Calculated properties

r2SCAN gives HfFeIr (Imma) an energy above the convex hull of 51 meV/atom, a cohesive energy per atom of 6.70 eV/atom, a DOS at the Fermi level of 0.60 per eV per atom, a γ<sub>bare</sub> of 4.26 mJ/(mol K²), a crystallographic density D<sub>x</sub> of 15.11 g/cc and a formation energy per atom including spin-orbit coupling of -0.666 eV/atom.